{"formula": "I-42d CuGaS2(110) on Fd-3m La2Hf2O7(110)", "xc": "r2SCAN+rVV10", "work of separation (WoS) [J/m2]": 0.78, "shortest distance across the interface [Å]": 1.86, "interface dipole [eV]": 1.55}
{"formula": "La₃YSe₆", "sg": "P3m1", "xc": "DD-PBE0", "computed lowest direct bandgap [eV]": 2.611}
{"formula": "MgRhBi₂", "sg": "P3̄m1", "xc": "DFT (r2SCAN)", "⟨V_Bader⟩(Mg) [Å3]": 7.1, "⟨V_Bader⟩(Rh) [Å3]": 22.7, "⟨V_Bader⟩(Bi) [Å3]": 33.0}
{"formula": "K₄Ag₂SbBi", "sg": "Amm2", "case": "neutral V_K center (site 2 of 2), 32-atom cell, from the pure elements", "xc": "r2SCAN+rVV10", "ΔE_f [eV]": 1.95}
{"formula": "Cr2Ni5Rh2", "sg": "C2/m", "xc": "r2SCAN + SOC", "anisotropy constant K [MJ/m³]": 0.67, "magnetocrystalline anisotropy (MCA) [meV per magnetic atom]": 0.22}
{"formula": "BaNiCuAl₅", "sg": "Imm2", "xc": "DFT (r2SCAN)", "compression modulus [GPa]": 76}
{"formula": "WGe2", "sg": "I4/mmm", "case": "electrons", "xc": "HSE06 + SOC", "maximum S²σ/τ at 300 K [×10¹⁰ W/(m K² s)]": 7.3, "maximum S²σ/τ at 600 K [×10¹⁰ W/(m K² s)]": 21, "maximum S²σ/τ at 900 K [×10¹⁰ W/(m K² s)]": 34}
{"formula": "half-Heusler TaPtGa", "xc": "DFT (r2SCAN)", "electron polaron coupling constant α": 0.141, "electron polaron binding energy [meV]": 3.8, "polaron mass for electrons [m_0]": 0.23, "Fröhlich α (holes)": 0.232, "polaron binding energy for holes [meV]": 6.2}